{"compound": "Cs2MgCdAs2", "space_group": "#115", "method": "TPSS", "cell volume [Å³]": 194.5, "number of formula units Z": 1}
{"compound": "BaPtZn2Si", "space_group": "#107", "method": "AM05", "volume of the unit cell [Å³]": 200.1, "number of formula units Z": 2}
{"compound": "Fe8Al3", "space_group": "#166", "method": "DFT-r2SCAN", "cell volume (hexagonal axes) [Å³]": 401.3, "number of atoms in the cell": 33}
{"compound": "Hf2Ge", "space_group": "#140", "method": "AM05", "cell volume V (12 atoms) [Å³]": 225.1}
{"compound": "SnGe2S3", "space_group": "P-3m1", "method": "PET-MAD-S 1.6 (machine-learned potential)", "unit cell volume [Å³]": 128.9, "number of atoms in the cell": 6, "volume per atom [Å³]": 21.48}
{"compound": "Rb3CuMg2Cl9", "space_group": "#12", "method": "r2SCAN+rVV10", "unit-cell volume [Å³]": 724.5, "number of atoms in the cell": 30}
{"compound": "Sr4Pd8Bi3Sb", "space_group": "#42", "method": "DFT-PBEsol", "cell volume (64 atoms) [Å³]": 1506}
{"compound": "C8H9N3O2S2", "space_group": "#2", "method": "r2SCAN+rVV10", "volume of the conventional unit cell [Å³]": 474.2, "number of formula units Z": 2}
{"compound": "HfMoSi", "space_group": "#189", "method": "PET-OMat-S (machine-learned potential)", "unit-cell volume [Å³]": 149.0, "number of atoms in the cell": 9, "volume per atom [Å³]": 16.55}
{"compound": "Sm2MnFeO6", "space_group": "P21/c", "method": "DFT-r2SCAN", "volume of the conventional unit cell (Z = 2) [Å³]": 233.0}
{"compound": "Ta2V2Ni2B", "space_group": "#119", "method": "DFT-PBE", "conventional cell volume (56 atoms) [Å³]": 741.4, "volume per atom [Å³]": 13.24}
{"compound": "yttrium hexaboride (YB6)", "space_group": "#221", "method": "r2SCAN+D4", "cell volume (Z = 1) [Å³]": 67.83}